DFT results

BaCaZr$_2$O$_6$ in P4/mmm / r²SCAN / EFG V$_{zz}$ (Ba) 0.78 ×10²¹ V/m² / Ba-site field-gradient asymmetry parameter 0.00 / magnitude of C$_Q$(Ba) 4.43 MHz / maximum barium nuclear quadrupole resonance (NQR) frequency 2.21 MHz / EFG V$_{zz}$ (Ca) -0.116 ×10²¹ V/m² / Ca-site field-gradient asymmetry parameter 0.00
C$_{11}$H$_{17}$Br$_2$InN$_4$OS in P-1 / r2SCAN+rVV10 / number of electrons in occupied 5p states per In atom 1.0 / DOS-weighted average of E − E$_{VBM}$ over occupied In 5p states -3.64 eV / number of electrons in occupied 2p states per C atom 2.8 / DOS-weighted average of E − E$_{VBM}$ over occupied C 2p states -5.62 eV / number of electrons in occupied 2p states per O atom 4.5 / DOS-weighted average of E − E$_{VBM}$ over occupied O 2p states -5.00 eV
NiInO3 in Pnma / r2SCAN+U (remark: has imaginary modes) / most negative vibrational frequency of the lattice -309 1/cm
Sc$_3$Sb$_2$O$_2$ in C2/m / r²SCAN / average Bader charge of Sc 1.81 e / average Bader charge of Sb -1.30 e / average Bader charge of O -1.42 e
BaIn$_4$Sn$_2$ in P4$_2$/mnm / r²SCAN / shortest In–Sn bond length 3.04 Å / shortest Ba–Sn bond length 3.71 Å
NbV2Pt in P42/mmc / r²SCAN / real dielectric function ε$_1$(633 nm) -4.4 / imaginary part of the dielectric function at 633 nm 34
Sc$_2$Ni$_2$Ga$_3$ in C2/m / r²SCAN / K$_0$ 118 GPa
La$_7$OsCl$_{12}$ in R-3 / HSE06 / calculated energy band gap 0.31 eV